Calculated properties

MgZnO2 (space group P4/mmm), +1.5% shear strain between [001] and [100] by AM05+U (remark: doubtful) => hole mass (harmonic mean over directions) 0.799 m_e
cubic Li₂NaAs (space group No. 225) by SCAN => hole mass (harmonic mean over directions) 0.321 m_e, shear modulus (Hill average) 27.20 GPa, Young's modulus (Hill average) 64.45 GPa, elastic constant C11 65.80 GPa
cubic boron arsenide, at 7.5 GPa by DFT (PBE) => hole mass (harmonic mean over directions) 0.233 m_e
tetragonal YGaN₂ (space group No. 115), (001) in-plane biaxial strain of -1% by DFT (PBEsol) => hole mass (harmonic mean over directions) 1.348 m_e, shear modulus (Hill average) 30.04 GPa, Young's modulus (Hill average) 84.19 GPa, elastic constant C11 235.4 GPa, elastic constant C12 65.49 GPa
orthorhombic Pb₂BiNbO₆ (space group No. 38), (010) in-plane biaxial strain of -1% by mBJ => hole mass (harmonic mean over directions) 0.733 m_e
rhombohedral In₃AlP₄ (space group No. 160) by DFT (PBEsol) => hole mass (harmonic mean over directions) 0.186 m_e
monoclinic SnSiO₄ (space group No. 3), (100) in-plane biaxial strain of -2.4% by vdW-DF-cx (remark: doubtful) => hole mass (harmonic mean over directions) 5.834 m_e
tetragonal GaAl₂Sb₂As (space group No. 119) by DFT (PBE) => hole mass (harmonic mean over directions) 0.098 m_e, shear modulus (Hill average) 32.09 GPa, Young's modulus (Hill average) 80.24 GPa, elastic constant C11 102.8 GPa, elastic constant C12 20.40 GPa
monoclinic Cu₃Sc₂AlO₆ (space group No. 12) by mBJ (remark: doubtful) => hole mass (harmonic mean over directions) 2.903 m_e
antifluorite lithium selenide (space group No. 225) by DFT-LDA => hole mass (harmonic mean over directions) 0.541 m_e
rhombohedral CuAsF₄ (space group No. 166) by r2SCAN meta-GGA (remark: doubtful) => hole mass (harmonic mean over directions) 5.130 m_e
tetragonal MgZnF₄ (space group No. 109) by DFT (PBE) (remark: doubtful) => hole mass (harmonic mean over directions) 2.994 m_e
tetragonal Ba₄Zr₂SnPbO₁₂ (space group No. 139) by DFT (PBE) (remark: doubtful) => hole mass (harmonic mean over directions) 1.266 m_e
zinc-blende InP (space group F-43m), +1.5% biaxial strain in the (001) plane, other dimensions held by RPBE (remark: doubtful: the gap is so narrow that the bands may be inverted) => hole mass (harmonic mean over directions) 0.054 m_e; vs experimental value: unstrained InP (F-43m): hole mass 0.64 m_e (weighted average)
antifluorite Rb2Se (space group Fm-3m) by r2SCAN meta-GGA (remark: doubtful) => hole mass (harmonic mean over directions) 2.670 m_e
K3LiBr4 (space group Pm-3m) by PBE+D3 => hole mass (harmonic mean over directions) 1.253 m_e, shear modulus (Hill average) 8.65 GPa, Young's modulus (Hill average) 22.16 GPa, highest zone-centre vibration of the computed cell 150.3 cm⁻¹, Poisson's ratio (Hill average) 0.281, longitudinal speed of sound in a polycrystal 3.202 km/s